Calculated properties

r2SCAN meta-GGA gives Hf2Te in C2/m a cell volume V (24 atoms) of 577.2 Å³ and a volume per atom of 24.05 Å³.

MACE-MPA-0 (machine-learned potential) gives RhNiMgIn in Pmmm a cell volume V (4 atoms) of 62.25 Å³ and a volume per atom of 15.56 Å³.

GGA-PBEsol predicts that AuCuSn2 in P-3m1 has a cell volume V of 81.05 Å³, a number of formula units Z of 1 and a volume per atom of 20.26 Å³.

MACE-MPA-0 (machine-learned potential) predicts that In2GaP3 in I-4m2 has a cell volume V of 296.7 Å³, a number of atoms in the cell of 12 and a volume per atom of 24.73 Å³.

AM05 predicts that tetragonal ADA (NH6AsO4) has a cell volume V (Z = 4) of 476.6 Å³ and a volume per atom of 9.930 Å³.

r2SCAN meta-GGA predicts that HfIrCu in Cmcm has a cell volume V of 192.7 Å³ and a number of atoms in the cell of 12.

r²SCAN+rVV10 gives NaSr2LaS4 in P2/m a cell volume V of 208.6 Å³ and a number of atoms in the cell of 8.

PET-OMat-S (machine-learned potential) gives CrGaO3 in R32 a cell volume V (hexagonal axes) of 306.0 Å³ and a number of formula units Z of 6.

r²SCAN+rVV10 gives KAuTe2 in C2/m a cell volume V of 288.9 Å³ and a number of formula units Z of 2.

rev-vdW-DF2 gives InSbSi2Se6 in R3 a cell volume V (hexagonal axes) of 771.6 Å³ and a number of formula units Z of 3.

r2SCAN meta-GGA gives MgPd2 in Pnma a cell volume V (Z = 4) of 183.5 Å³.

MACE-MPA-0 (machine-learned potential) predicts that MgCuO2 in P3m1 has a cell volume V of 95.77 Å³, a number of atoms in the cell of 8 and a volume per atom of 11.97 Å³.

r²SCAN+rVV10 predicts that Li3Be2I7 in C2 has a cell volume V (Z = 2) of 759.6 Å³.

DFT-LDA gives TiNb3Li4 in Im-3m a cell volume V (16 atoms) of 230.2 Å³.

r²SCAN+rVV10 gives CdSnAsP in I212121 a cell volume V of 424.3 Å³ and a number of formula units Z of 4.

MACE-MPA-0 (machine-learned potential) predicts that SrSnO3 in Imma has a cell volume V (Z = 4) of 274.8 Å³.